According to r2SCAN meta-GGA, GdHPo in P-6m2, #187 has a cell volume V of 64.14 Å³, a number of atoms in the cell of 3 and a volume per atom of 21.38 Å³.
According to r2SCAN meta-GGA, PdPtZn2 in P4/mmm has a cell volume V of 56.12 Å³ and a number of formula units Z of 1.
At the r2SCAN meta-GGA level, HgMgO2 in R-3m, #166 shows a cell volume V (hexagonal axes) of 160.0 Å³, a number of formula units Z of 3 and a volume per atom of 13.33 Å³.
At the optB88-vdW level, ordered Sb2Se0.5Te2.5 in R-3m, #166 shows a cell volume V (hexagonal axes) of 1000 Å³ and a number of atoms in the cell of 30.
At the PET-OMAD-S (machine-learned potential) level, Pt2IrGe4 in C2/m, #12 shows a cell volume V of 233.0 Å³, a number of atoms in the cell of 14 and a volume per atom of 16.64 Å³.
According to r2SCAN meta-GGA, GaZn2Ni in P63/mmc, #194 has a cell volume V of 109.6 Å³ and a number of atoms in the cell of 8.
At the r²SCAN+rVV10 level, Be2CaAs2 in Pnma, #62 shows a cell volume V (20 atoms) of 340.0 Å³.
According to SevenNet-l3i5 (machine-learned potential), Zn2Ni2NbTi in P-3m1, #164 has a cell volume V (6 atoms) of 83.99 Å³.
At the r2SCAN meta-GGA level, InMg2Y3 in P-3m1, #164 shows a cell volume V of 162.2 Å³ and a number of atoms in the cell of 6.
According to r2SCAN meta-GGA, Mg3Eu2H10 in C2/m, #12 has a cell volume V (Z = 4) of 661.2 Å³ and a volume per atom of 11.02 Å³.
According to r2SCAN meta-GGA, Cr2Cu2O7Cl2 in C2, #5 has a cell volume V of 428.5 Å³, a number of formula units Z of 2 and a volume per atom of 16.48 Å³.
According to DFT (PBE), Pb2Au3Sb3O8 in R32 has a cell volume V (hexagonal axes) of 766.3 Å³, a number of atoms in the cell of 48 and a volume per atom of 15.96 Å³.
According to r²SCAN+rVV10, K10SnP4O16 in P1, #1 has a cell volume V of 514.9 Å³ and a number of formula units Z of 1.
According to SevenNet-l3i5 (machine-learned potential), ordered PbS0.8Se0.2 in C2/m, #12 has a cell volume V (20 atoms) of 553.9 Å³ and a volume per atom of 27.69 Å³.
At the DFT (PBEsol) level, LaGa3Al in I4mm shows a cell volume V (10 atoms) of 202.0 Å³.
According to r²SCAN+rVV10, TaNiSi4 in R-3m has a cell volume V (hexagonal axes, Z = 3) of 263.8 Å³.
At the GFN1-xTB (tight binding) level, AlB7N8 in P3m1, #156 shows a cell volume V of 104.6 Å³ and a number of atoms in the cell of 16.
According to DFT (PBEsol), GaAl2ZnTi2 in P2/m, #10 has a cell volume V (6 atoms) of 91.03 Å³ and a volume per atom of 15.17 Å³.
At the DFT-LDA level, InAuYLi in F-43m, #216 shows a cell volume V of 299.0 Å³ and a number of formula units Z of 4.
According to DFT (PBEsol), Nb5TaN6 in Pmm2, #25 has a cell volume V of 127.3 Å³ and a number of formula units Z of 1.
At the PBE+D3(BJ) level, ZrSSe in P3m1, #156 shows a cell volume V of 69.27 Å³, a number of atoms in the cell of 3 and a volume per atom of 23.09 Å³.
According to r²SCAN+rVV10, NbTi3C4 in Cmmm, #65 has a cell volume V (Z = 2) of 166.1 Å³.
At the r2SCAN meta-GGA level, TcNb3Si8 in P4/mmm, #123 shows a cell volume V of 169.6 Å³ and a number of atoms in the cell of 12.
According to r2SCAN meta-GGA, cubic boron arsenide has a cell volume V of 109.5 Å³ and a number of atoms in the cell of 8.